First-principles data

Formula & Space group & Theory & Remark & Result \\
\hline
a-(SiO$_{2}$)$_{0.589}$(TiO$_{2}$)$_{0.221}$(CaO)$_{0.137}$(B$_{2}$O$_{3}$)$_{0.053}$ & - & r2SCAN+rVV10 & a learned potential made the glass & vibrational entropy S$_{vib}$ at 300 K 1.89 k_B per atom; energy of zero-point motion 95.8 meV/atom \\
SrCa2Pt7B2 & R-3m & DFT (r2SCAN) & - & energy above the convex hull 17 meV/atom; cohesive energy 5.72 eV/atom; electronic density of states at the Fermi level N(E$_{F}$) 0.20 per eV per atom; Sommerfeld constant without mass enhancement 5.5 mJ/(mol K²); mass density 12.81 g/cm3; formation energy per atom including spin-orbit coupling -0.851 eV/atom \\
Cu$_{2}$Co$_{5}$Ru & P$\bar{6}$m2, #187 & PBEsol+DMFT & - & electronic specific-heat coefficient γ 83.12 mJ/(mol K²) \\
HgMo$_{3}$ & Pm$\bar{3}$n, #223 & PBEsol+DMFT & - & electronic specific-heat coefficient γ 7.184 mJ/(mol K²) \\
PdSn$_{4}$ with 1/4 substitution of Pd atoms by Co and 5/16 substitution of Sn atoms by In & - & DFT (r2SCAN) & it fails the test of stability & volumetric change from elements to compound -2.74 %; heat of formation -0.2055 eV/atom; energy above competing phases 0.0153 eV/atom \\
Rh$_{2}$Co & P4/nmm, #129 & DFT (r2SCAN) & - & energy above the convex hull 43 meV/atom; cohesive energy 5.18 eV/atom; electronic density of states at the Fermi level N(E$_{F}$) 1.12 per eV per atom; Sommerfeld constant without mass enhancement 7.89 mJ/(mol K²); mass density 11.37 g/cm3 \\
ZnCuTiSc & F$\bar{4}$3m, #216 & DFT (r2SCAN) & - & energy above the convex hull 76 meV/atom; cohesive energy 3.72 eV/atom; electronic density of states at the Fermi level N(E$_{F}$) 0.55 per eV per atom; Sommerfeld constant without mass enhancement 5.24 mJ/(mol K²); mass density 5.64 g/cm3 \\
BaIrGe2 & Cmcm & DFT (r2SCAN) & - & energy above the convex hull 62 meV/atom; cohesive energy 4.84 eV/atom; electronic density of states at the Fermi level N(E$_{F}$) 0.39 per eV per atom; Sommerfeld constant without mass enhancement 3.68 mJ/(mol K²); mass density 8.60 g/cm3; formation energy per atom including spin-orbit coupling -0.606 eV/atom \\
AlInBa$_{2}$Te$_{5}$ & Cmc2$_{1}$, #36 & r2SCAN+rVV10 & - & C$_{V}$ at 50 K 123.3 J/(mol K); C$_{V}$ at 100 K 180.0 J/(mol K); C$_{V}$ at 200 K 209.7 J/(mol K); C$_{V}$ at 298 K 216.9 J/(mol K); C$_{V}$ at 600 K 222.3 J/(mol K); C$_{V}$ at 1000 K 224.1 J/(mol K) \\
La5PtIn2 & Pbam & DFT (r2SCAN) & - & energy above the convex hull 23 meV/atom; cohesive energy 4.45 eV/atom; electronic density of states at the Fermi level N(E$_{F}$) 1.03 per eV per atom; Sommerfeld constant without mass enhancement 19.52 mJ/(mol K²); mass density 7.13 g/cm3; formation energy per atom including spin-orbit coupling -0.682 eV/atom \\
VTi$_{2}$Se$_{6}$ & C2/m, #12 & PBEsol+DMFT & - & electronic specific-heat coefficient γ 24.273 mJ/(mol K²) \\
TaTiLuO$_{6}$ & Pna2$_{1}$, #33 & r2SCAN, quasi-harmonic to first order, at constant pressure, with the electrons' part, if any & - & r2SCAN isobaric heat capacity at 300 K 171.9 J/(mol K) \\